{"compound": "Ni6SiGe", "space_group": "P4/mmm", "method": "DFT (PBEsol)", "cell volume V [Å³]": 85.20, "number of formula units Z": 1}
{"compound": "TiCu3Zn", "space_group": "Cmcm", "method": "r2SCAN+rVV10", "unit cell volume [Å³]": 252.2, "number of atoms in the cell": 20}
{"compound": "Nb3CN2", "space_group": "Amm2", "method": "DFT (PBEsol)", "unit cell volume (12 atoms) [Å³]": 137.7, "volume per atom [Å³]": 11.47}
{"compound": "K2CuAuCl6", "space_group": "I4/mmm", "method": "hybrid DFT (HSE06)", "conventional cell volume (Z = 2) [Å³]": 551.2}
{"compound": "LaAg(SO4)2", "space_group": "P-3m1", "method": "DFT (r2SCAN)", "cell volume V (12 atoms) [Å³]": 180.2}
{"compound": "HfTaN2", "space_group": "P-6m2", "method": "DFT (PBE)", "cell volume V (4 atoms) [Å³]": 44.69, "volume per atom [Å³]": 11.17}
{"compound": "potassium antimony hexafluoride (KSbF6)", "space_group": "Ccce", "method": "DFT (r2SCAN)", "volume of the conventional unit cell (Z = 8) [Å³]": 1062, "volume per atom [Å³]": 16.59}
{"compound": "SnC2N2S2", "space_group": "P-1", "method": "r2SCAN+rVV10", "unit cell volume (14 atoms) [Å³]": 272.8, "volume per atom [Å³]": 19.49}
{"compound": "Sc3ZrSn2", "space_group": "P-4m2", "method": "PET-MAD-S 1.6 (machine-learned potential)", "unit-cell volume [Å³]": 144.5, "number of atoms in the cell": 6, "volume per atom [Å³]": 24.08}
{"compound": "CaPdAl6", "space_group": "P4/mmm", "method": "hybrid DFT (HSE06)", "unit cell volume (8 atoms) [Å³]": 154.6}
{"compound": "AuPd2Sn", "space_group": "I-4m2", "method": "DFT (r2SCAN)", "volume of the conventional unit cell (Z = 2) [Å³]": 134.9}
{"compound": "Ag3In3Bi2", "space_group": "Pm", "method": "DFT (r2SCAN)", "cell volume V [Å³]": 198.7, "number of atoms in the cell": 8}